Simulation summary

| Formula | Symmetry | Functional | Bulk modulus [GPa] |
|---|---|---|---|
| Ge2As2Se5 | No. 164 | r2SCAN+rVV10 | 45 |
| CaAg2TeSe4 | Imma | GGA-PBEsol | 66 |
| SrCu2Si2 | I4/mmm | r²SCAN | 92 |
| ScZr3N4 | No. 221 | r²SCAN | 254 |
| Sc4GeBiTe2 | P2/m | r²SCAN | 68 |
| K13Ga19S32 | No. 1 | r2SCAN+rVV10 | 34 |
| CsBiS2 | R-3m | PET-OMat-S (machine-learned potential) | 37 |
| Bi2ZnF12 | P-1 | r2SCAN+rVV10 | 29 |